Simulation summary

Crystal  Space group  Method  Vzz(Ba) [×10²¹ V/m²]  ηQ(Ba)  Size of the Ba NMR quadrupolar coupling CQ [MHz]  Highest-frequency Ba NQR line [MHz]  Vzz(Gd) [×10²¹ V/m²]  ηQ(Gd)
Ba2Gd2Si4O13  #15  r2SCAN meta-GGA  11.1  0.57  63.1  33.2  9.08  0.80